Simulation summary

Calculations on Be2InN2Cl (P-6m2) with GGA-PBE yield a conventional cell volume of 68.14 Å³ and a number of atoms in the cell of 6.
Calculations on vaterite CaCO3 (C2 model) with r²SCAN yield a conventional cell volume of 747.6 Å³ and a number of atoms in the cell of 60.